Computed values

Compound; Symmetry; Functional; Result
SrZr₃N₄; R-3m, no. 166; r²SCAN; "field gradient Vzz (Sr) -12.7 ×10²¹ V/m²; field gradient's asymmetry (Sr) 0.00; quadrupole coupling size (Sr) 94.0 MHz; highest NQR line (Sr) 15.7 MHz"
HfTiNi₂Cu₂Al₂; P-4m2, no. 115; r²SCAN; "field gradient Vzz (Hf) -3.27 ×10²¹ V/m²; field gradient's asymmetry (Hf) 0.00; quadrupole coupling size (Hf) 266 MHz; highest NQR line (Hf) 57.0 MHz; field gradient Vzz (Ti) 0.86 ×10²¹ V/m²; field gradient's asymmetry (Ti) 0.00"
AlSiSe3; P-31m; r2SCAN+rVV10; "field gradient Vzz (Se) 21.6 ×10²¹ V/m²; field gradient's asymmetry (Se) 0.24"
Ti₂Ru₃Al; P4/mmm, no. 123; r²SCAN; "field gradient Vzz (Ti) 0.45 ×10²¹ V/m²; field gradient's asymmetry (Ti) 0.00; quadrupole coupling size (Ti) 2.66 MHz; highest NQR line (Ti) 0.571 MHz; field gradient Vzz (Al) -0.74 ×10²¹ V/m²; field gradient's asymmetry (Al) 0.00"